First-principles data

r2SCAN+rVV10 predicts that Tl2MnSb2Se6 (space group C2/m, No. 12) has a calculated energy gap of 0.00 eV.
r²SCAN predicts that the (10-11) surface of KAsF6 (space group R-3m) (ending in half a plane of K over 2 F) has a displacement of surface potassium atoms away from the middle of the slab of -0.48 Å.
r2SCAN+rVV10 predicts that SrGeAs2 (space group C2/c, No. 15) has an effective hole mass parallel to b of 0.93 m0, an effective mass of holes at 2° to the a-axis of 1.2 m0 and a hole effective mass at 2° from the c* axis of 2.0 m0.
r²SCAN gives FeB-type titanium monosilicide (at 600 K) (remark: metallic, and in good metals electrons carry most of the heat; by r2SCAN, their part is 35 W/(m K) at 300 K; the lattice part leaves out scattering by electrons, so may be too high) a κL of 13 W/m-K, an isotope-pure lattice thermal conductivity (LTC) of 14 W/m-K, a lattice thermal conductivity of a polycrystal with 100 nm grains of 9.8 W/m-K, a lattice thermal diffusivity αL of 5.0 mm²/s, an isochoric heat capacity Cv of 2.68 MJ/(m³ K) and a heat-capacity-weighted relative anharmonic linewidth (% of phonon frequency) of 0.84.
GGA-PBEsol predicts that the thallium gallium aluminum nitride Tl2Ga2AlN5 (space group R3m, No. 160) has a polycrystalline shear modulus in the Voigt-Reuss-Hill approximation of 65.52 GPa, a Hill-averaged Young's modulus of 171.1 GPa, a c11 of 241.8 GPa, a c12 of 92.86 GPa, a c13 of 85.72 GPa and a c33 of 317.3 GPa.
BEEF-vdW gives ordered HgSe0.8Te0.2 (space group P3m1, No. 156) (-0.5% uniaxial strain along [0001]) a calculated energy gap of 0.00 eV.
r²SCAN gives a (110)-oriented intermetallic Nd2Ni2In surface (space group P4/mbm, No. 127) (a half layer of In termination above Nd) a direction-averaged surface stress (tensile positive) of 0.8 N/m.
GGA-PBEsol gives a (101) slab of intermetallic Hf2Ni2Ga (about 12 Å thick (on the ordered crystal's own axes), with Fe for the outermost Ni) a magnetization M of 0.09 μB per atom.
GGA-PBEsol gives intermetallic CaAuGaAl2 (space group I4mm, No. 107) a lowest ω_opt(Γ) (< 0 if imaginary) of 94.15 cm-1, a phonon-limited in-plane resistivity ρab at 300 K of 11.22 μΩ-cm, a phonon-limited electrical resistivity ρc at 300 K of 11.13 μΩ-cm, an electron-phonon interaction constant lambda of 0.296 and an electronic mean free path ℓ at 300 K of 13.23 nm.
r²SCAN gives marcasite-type osmium diphosphide a calculated minimum direct band gap with spin-orbit coupling of 1.04 eV.
r2SCAN+rVV10 predicts that a-In-Sn-Ge-O (cation ratio In:Sn:Ge = 39:39:22) (remark: a learned potential made the glass) has a Cahill-Watson-Pohl minimum thermal conductivity at T = 300 K of 0.94 W/m-K, a Cahill minimum lattice thermal conductivity κ_min at high temperature of 1.1 W/m-K, a vL of 5.14 km/s and a shear sound velocity of 2.64 km/s.
r2SCAN shifted to the HSE06 gap predicts that margarosanite (Ca2PbSi3O9) has a n∞ of 1.76, a high-frequency relative permittivity of 3.11, a refractive index n (λ = 589 nm) of 1.79, a zero-frequency electronic birefringence Δn(0) of 0.023, a birefringence Δn at 589 nm of 0.024 and a V-number of 46.